DFT results

r2SCAN run on Co2RhPt9 (space group P4/mmm) finished: energy of formation = -0.10 eV/atom
r2SCAN run on CoS (space group Pa-3) finished: largest atomic moment = 2.21 μB, magnetisation = 0.00 T, lead of parallel spins over the best other order = -158.8 meV per magnetic atom
r2SCAN with HSE06 band edges run on Bi2O2(SO4) (space group C2/c), C_O, site 8f at 0.09 0.36 0.78, in the growth that favours it most (remark: further charges may be stable) finished: formation energy with Fermi level at valence band top (charge +4) = -4.10 eV, formation energy with Fermi level at valence band top (charge +2) = 0.69 eV, formation energy with Fermi level at valence band top (charge +1) = 2.81 eV, formation energy with Fermi level at valence band top (charge 0) = 5.22 eV, formation energy with Fermi level at valence band top (charge -1) = 7.20 eV, formation energy with Fermi level at valence band top (charge -2) = 9.23 eV
PBEsol run on Ca4Sn2N, film, in (001) orientation,, about 7 Å thick (on the ordered crystal's own axes), with Cd for the outermost Ca finished: theoretical band gap = 0.00 eV
r2SCAN+rVV10 shifted to the HSE06 gap run on C4H6O3 (space group P21/c) finished: onset of direct absorption at 1 per μm = 7.93 eV, theoretical onset above band gap = 0.09 eV, onset of direct absorption at 10 per μm = 8.05 eV, direct absorption at 589 nm = 0.00 per μm, efficiency of an ideal solar cell 0.5 μm thick by direct absorption = 0.0 %
r2SCAN+rVV10 with HSE06 band edges run on CdIn4P4Se (space group R3m), F_Se, in the growth that favours it most (remark: further charges may be stable) finished: formation energy with Fermi level at valence band top (charge +1) = 0.21 eV, formation energy with Fermi level at valence band top (charge -1) = 2.27 eV
r2SCAN+rVV10 run on ordered TaTe1.5S0.5 (space group P-1) finished: elastic constant (C44) = 11.5 GPa, elastic constant (C55) = 50.6 GPa, elastic constant (C66) = 11.3 GPa, elastic constant (C14) = -4.8 GPa, elastic constant (C15) = 0.3 GPa, elastic constant (C16) = 0.2 GPa
r2SCAN run on Sr3MgGe2O8 (space group C2/c) finished: mean Bader charge (Sr) = 1.63 e, mean Bader charge (Mg) = 1.77 e, mean Bader charge (Ge) = 2.39 e, mean Bader charge (O) = -1.43 e
r2SCAN run on MgAg8Au2 (space group C2/m) finished: permittivity at 633 nm (ε1) = -18, permittivity at 633 nm (ε2) = 2.7
PBEsol run on PbAg2GeO4 (space group I222) finished: energy of formation = -0.95 eV/atom
HSE06 run on BaTbMn2O6 (space group P21/c) (remark: 4f levels left out) finished: theoretical band gap = 0.00 eV
r2SCAN run on Y4AsP2S (space group P2/m) finished: reflectance (450 nm) = 32 %, reflectance (550 nm) = 29 %, reflectance (633 nm) = 27 %, reflectance (650 nm) = 27 %